First-principles data

compound; space group; case; theory; energy of cleavage [J m-2]
tetradymite Bi2Te2S; -; sheet, 1-layer slab; LDA; 0.3
tetragonal SnCuO2; P4mm; sheet, 1-layer slab; LDA; 0.4
SnPtS4; P2/m; sheet, 3 layers; PBE+D3(BJ); 0.4
rhombohedral GaS (gallium(II) sulfide); R3m; sheet, layer count 2; PET-MAD-S 1.6+D3(BJ) (machine-learned potential); 0.3